Computed values

Formula & Space group & Theory & net spin moment [μB/atom] \\
\hline
Ca3InAs3 & Pnma & BEEF-vdW & 0.00 \\
Ca2AlAsO6 & P21/c, #14 & r²SCAN & 0.00 \\